First-principles data

crystal, symmetry, system, functional, remark, result
ordered CdTe0.75Se0.25, "Pmm2, no. 25", "Li incorporated on the Cd sublattice, Wyckoff site 1b, x = 0, y = 0.5, z = 0.04, growth conditions minimizing the defect formation energy", r2SCAN+rVV10 with HSE06 band edges, further charges may be stable, defect formation energy of the 0 charge state for E_F at the valence band edge 0.89 eV; defect formation energy of the -1 charge state for E_F at the valence band edge 0.99 eV
cadmium selenide/indium arsenide heterojunction on a (110) GaSb substrate, -, -, HSE06 with spin–orbit coupling, -, valence band lineup (CdSe measured from InAs) -0.825 eV; calculated bandgap of CdSe 1.39 eV; calculated bandgap of InAs 0.253 eV
Ni3Cu2, R-3m, -, r2SCAN, -, "absorption cross section per particle volume (C_abs/V) for a small sphere immersed in water, 400 to 700 nm 16 μm²/μm³; absorption cross section per particle volume (C_abs/V) for a small sphere immersed in water, 700 to 1350 nm 3.3 μm²/μm³"
AgAlCr4S8, F-43m, -, r2SCAN, -, V_zz at the Ag nucleus 0.22 ×10²¹ V/m²; EFG asymmetry (Ag) 0.00; V_zz at the Al nucleus 0.095 ×10²¹ V/m²; EFG asymmetry (Al) 0.00; size of the Al NMR quadrupolar coupling C_Q 0.337 MHz; position of the highest-frequency peak in the aluminum NQR spectrum 0.101 MHz